Computed values

- (010) NbMoAl₆ surface (C2/m), t_film = 9.7 Å: LDA work function 4.35 eV
- (100) LaNi₂In surface (Pmma), outermost layer half a plane of Ni, subsurface LaNiIn: r²SCAN work function 3.46 eV
- BeSnSb2 (I-42d), (101) surface, ending in Sn over Sb: r2SCAN+rVV10 work function 4.66 eV
- (101̄0) FeNi₂ surface (P6̄2m), t_film = 17.6 Å: MS-PBEl work function 4.60 eV
- (112̄1) Gd₂Zn₆Ge₃ surface (P6̄2m), outermost layer half a plane of Zn, subsurface Ge: r²SCAN work function 4.53 eV
- (110) B20 OsSi surface: r²SCAN work function 5.35 eV
- Y4AuAl12 (Im-3m), (100) surface, ending in half a plane of Al over Y4Al2: r²SCAN work function 3.29 eV
- (012) Ti₃WB₄ surface (Pm), outermost layer 2 B, subsurface 2 Ti: r²SCAN work function 4.32 eV
- (001) LaIr₂GaSi surface (P4/nmm), outermost layer La, subsurface Ir: r²SCAN work function 2.09 eV
- (0001) WNiP surface (P6̄2m), outermost layer W₃P, subsurface Ni₃P₂: r²SCAN work function 4.85 eV
- (100) SrAu₂Sn₂ surface (P4/nmm), outermost layer SrAu₂Sn₂, subsurface SrAu₂Sn₂: r²SCAN work function 3.97 eV
- LaRhSn (P-62m), (11-20) surface, ending in 2 Sn over 3 Rh: r²SCAN work function 3.98 eV
- (301) Tb₂InGe₂ surface (P4/mbm): r²SCAN work function 3.80 eV
- (103) YRu₂Si₂ surface (I4/mmm), outermost layer Ru, subsurface Si: r²SCAN work function 4.24 eV
- (001) ZnVSF₅ surface (P1̄), outermost layer half a plane of S, subsurface half a plane of S and Zn: r²SCAN work function 5.46 eV
- (111) Sc₄Ni₃Rh surface (Pmmm), non-spin-polarized: r²SCAN work function 3.46 eV
- Ta2VO6 (P42/mnm), (110) surface: PBEsol work function 4.32 eV
- GeSbTe3 (R3m), sheet, 2 layers: r2SCAN+rVV10 (remark: doubtful) work function 4.97 eV
- (111) Ti₂Rh₆B surface (Fm3̄m), outermost layer TiRh₃, subsurface B: r²SCAN work function 5.20 eV
- Fe4Co5 (I4/mmm), (310) surface: r²SCAN work function 4.07 eV
- (133) W₂Si surface (Fddd): r2SCAN+rVV10 work function 4.48 eV
- (110) Mg₅In₄Al surface (P4/mmm), t_film = 8.9 Å: PBEsol work function 3.98 eV
- (010) MnCo₃Ga₂ surface (Cmmm), t_film = 5.9 Å: HSE06 (remark: doubtful) work function 4.63 eV
- (101̄0) PtB surface (P3̄m1), t_film = 8.0 Å: HSE06 (remark: doubtful) work function 5.45 eV